| Crystal | Symmetry | Theory | Result |
|---|---|---|---|
| In$_4$La$_5$Pd | P4/mmm | DFT (r2SCAN) | energy above the convex hull 48 meV per atom; cohesive energy 3.99 eV per atom; Fermi-level density of states 0.72 per eV per atom; unrenormalized Sommerfeld coefficient γ$_0$ 17.1 mJ/(mol K²); density 7.08 g/cm^3 |
| Ti2ZnO | Cmcm | DFT (r2SCAN) | energy above the convex hull 97 meV per atom; cohesive energy 4.89 eV per atom; Fermi-level density of states 0.50 per eV per atom; unrenormalized Sommerfeld coefficient γ$_0$ 4.68 mJ/(mol K²); density 5.88 g/cm^3 |
| S$_8$YZr$_4$ | R$\bar{3}$m | DFT (r2SCAN) | energy above the convex hull 7 meV per atom; cohesive energy 5.84 eV per atom; Fermi-level density of states 0.32 per eV per atom; unrenormalized Sommerfeld coefficient γ$_0$ 9.9 mJ/(mol K²); density 4.00 g/cm^3 |
| GaHf | Cmcm | DFT (r2SCAN) | energy above the convex hull 0.0 meV per atom; cohesive energy 5.20 eV per atom; Fermi-level density of states 0.45 per eV per atom; unrenormalized Sommerfeld coefficient γ$_0$ 2.14 mJ/(mol K²); density 11.16 g/cm^3; formation enthalpy with spin-orbit coupling -0.603 eV per atom |
| Yb3Sn5 | Cmcm | DFT (r2SCAN) | energy above the convex hull 0.0 meV per atom; cohesive energy 3.39 eV per atom; Fermi-level density of states 0.54 per eV per atom; unrenormalized Sommerfeld coefficient γ$_0$ 10.16 mJ/(mol K²); density 8.74 g/cm^3; formation enthalpy with spin-orbit coupling -0.587 eV per atom |
| AcMg2Pt | Cmcm | DFT (r2SCAN) | energy above the convex hull 0.0 meV per atom; cohesive energy 3.89 eV per atom; Fermi-level density of states 0.47 per eV per atom; unrenormalized Sommerfeld coefficient γ$_0$ 4.44 mJ/(mol K²); density 7.84 g/cm^3; formation enthalpy with spin-orbit coupling -0.716 eV per atom |
| LaPd2Sn2 | I4/mmm | DFT (r2SCAN) | energy above the convex hull 38 meV per atom; cohesive energy 4.55 eV per atom; Fermi-level density of states 0.51 per eV per atom; unrenormalized Sommerfeld coefficient γ$_0$ 6.00 mJ/(mol K²); density 8.46 g/cm^3; formation enthalpy with spin-orbit coupling -0.820 eV per atom |
| CHf$_4$O | P2$_1$/c | DFT (r2SCAN) | energy above the convex hull 62 meV per atom; cohesive energy 7.28 eV per atom; Fermi-level density of states 0.31 per eV per atom; unrenormalized Sommerfeld coefficient γ$_0$ 4.32 mJ/(mol K²); density 13.07 g/cm^3; formation enthalpy with spin-orbit coupling -1.297 eV per atom |